Calculated properties

Within PBEsol, VZn3 [#225] is found to have a DOS within ~0.2 eV of E_F of 0.741 states/eV per atom, an average electron speed at the Fermi level of 3.037 10⁵ m/s, a degree of spin polarisation around E_F of 61.44 %, a G_VRH of 39.86 GPa, a modulus of elasticity (Hill average) of 107.2 GPa and a Poisson's ratio (Hill) of 0.344.
Ba2MnSe2F2 [P-4m2] was studied in r2SCAN, where its conduction-band effective mass equals 0.84 m_e.
Sc2TaAg [P4/mmm] was studied in r2SCAN, where its bare intraband plasma frequency ħω_p equals 4.19 eV, its lowest principal unscreened plasma frequency equals 3.66 eV, its lowest bulk plasmon energy equals 13.51 eV, its plasmonic quality factor −ε_1/ε_2 at 633 nm equals 0.27, its total solar absorptance of an opaque surface equals 39 % and its daylight transmittance of a 10 nm film equals 25 %.
Within r2SCAN+rVV10, the cubic TiIr3(111)/rhombohedral AlF3(0001) interface is found to have a minimum interfacial distance of 2.00 Å and an interfacial dipole of -2.55 eV.
TlUO3 [#221] was studied in r2SCAN+U, where its mean Bader atomic volume of thallium equals 25.0 Å3, its mean Bader atomic volume of uranium equals 15.1 Å3 and its mean Bader atomic volume of oxygen equals 13.7 Å3.
Within r2SCAN, Y2Fe [#12] is found to have an average Bader charge of Y of 0.98 e and an average Bader charge of Fe of -1.96 e.
CrRhZnGa [#216] was studied in r2SCAN, where its bare intraband plasma frequency ħω_p equals 5.43 eV, its lowest bulk plasmon energy equals 18.23 eV, its total solar absorptance of an opaque surface equals 47 %, its daylight transmittance of a 10 nm film equals 29 % and its ⟨ε_2^inter⟩ (800–2500 nm) equals 15.
Y2Ni [#36] was studied in r2SCAN, where its Fermi-level DOS projected onto Y 4d orbitals (per eV per Y atom) equals 0.99 and its Fermi-level DOS projected onto Ni 3d orbitals (per eV per Ni atom) equals 0.37.
the face-centered cubic Au(111)/brownmillerite Ca2Al2O5(010) interface was studied in r2SCAN+rVV10 (remark: this method failed a lab check: work of separation), where its work of separation equals 1.02 J m⁻².
MgMnV(PO4)2F2 [#1] was studied in r2SCAN+U, where its single-crystal elastic constant C11 equals 162 GPa, its single-crystal elastic constant C12 equals 52.9 GPa, its single-crystal elastic constant C13 equals 45.9 GPa, its single-crystal elastic constant C22 equals 189 GPa, its single-crystal elastic constant C23 equals 49.8 GPa and its single-crystal elastic constant C33 equals 103 GPa.
Mg3Zn3S4Se2 [#156] (-2% [1-100] uniaxial strain) was studied in r2SCAN, where its conduction-band effective mass equals 0.21 m_e.
Within r2SCAN, TiV2W2 [#11] is found to have a maximum ρλ over the transport axes of 14.0 ×10⁻¹⁶ Ω m².
Within r2SCAN+rVV10, Mg2SnSiAs4 [#82] is found to have a root-mean-square displacement of Mg along one axis at 298 K of 0.118 Å, a root-mean-square displacement of Sn along one axis at 298 K of 0.100 Å, a root-mean-square displacement of Si along one axis at 298 K of 0.094 Å and a root-mean-square displacement of As along one axis at 298 K of 0.101 Å.
Within r2SCAN, Na2O2 [#189] is found to have a total magnetic moment per atom of 0.00 μ_B/atom.
Within strained cells' levels (r2SCAN, without spin-orbit coupling), BiAl2Se4 [#126] is found to have an electron deformation potential of 1.0 eV.
alpha-Nb2C [#62] was studied in r2SCAN + SOC (remark: The undoped crystal's own electrons and holes change the coefficient by 10 μV/K or more up to 10²¹ per cm³ at 300 K, up to 10²¹ at 600 K and up to 10²¹ at 900 K, and the second set's often at heavier doping and lower temperature too. Those values, of which some even have their sign reversed, hang on the overlap, and on giving electrons and holes the same relaxation time. r2SCAN can close a real gap), where its Seebeck coefficient S (undoped, DOS scattering, 300 K) equals -31 uV/K, its Seebeck coefficient S (undoped, DOS scattering, 600 K) equals -53 uV/K and its Seebeck coefficient S (undoped, DOS scattering, 900 K) equals -59 uV/K.